Calculated properties

Co2Fe2Ge (R-3m, #166) / r2SCAN meta-GGA / total magnetic moment per formula unit 8.14 μB
MgBaK3Si (P4/nmm, #129) / r2SCAN meta-GGA / net magnetic moment 0.00 μB/formula unit
Zn3As2 (R3m, #160) / r2SCAN meta-GGA / net moment 0.00 μB/formula unit
In2Te2S (Cc, #9) / r2SCAN+rVV10 / total spin moment 0.00 μB per formula unit